{"formula": "polar orthorhombic hafnium oxide", "sg": "#29", "case": "substitutional tungsten on the hafnium site (WHf)", "xc": "HSE06", "remark": "shallow levels aren't counted", "most positive stable charge state [e]": 2}
{"formula": "monoclinic zirconia", "case": "substitutional calcium on the zirconium site next to substitutional calcium on the zirconium site (CaZr–CaZr)", "xc": "HSE06", "remark": "the host may rearrange around Ca_Zr–Ca_Zr(+1); a lower state of Ca_Zr–Ca_Zr(+1) may be missing; shallow levels aren't counted", "most positive stable charge state [e]": 1}
{"formula": "Si₂N₂O (disilicon dinitride oxide)", "sg": "#36", "case": "nitrogen vacancy defect next to substitutional boron on the silicon site (VN–BSi)", "xc": "HSE06", "remark": "B_Si–v_N(+2) can rearrange into a lower defect; B_Si–v_N can rearrange into a lower defect; shallow levels aren't counted", "most positive stable charge state [e]": 2}
{"formula": "zinc-blende SiGe", "sg": "F-43m", "case": "vacancy of Si next to interstitial F, an ordered alloy", "xc": "HSE06", "remark": "v_Si–F_i(+1) can rearrange into a lower defect; shallow levels aren't counted", "most positive stable charge state [e]": 1}
{"formula": "tetragonal germanium dioxide", "case": "interstitial hydrogen atom next to substitutional arsenic on the germanium site (Hᵢ–As_{Ge})", "xc": "HSE06", "remark": "shallow levels aren't counted", "most positive stable charge state [e]": 2, "lowest charge at which the defect is stable [e]": 0}
{"formula": "α-quartz silica", "case": "substitutional boron on the silicon site next to substitutional arsenic on the silicon site (BSi–AsSi)", "xc": "HSE06", "remark": "shallow levels aren't counted", "most positive stable charge state [e]": 1}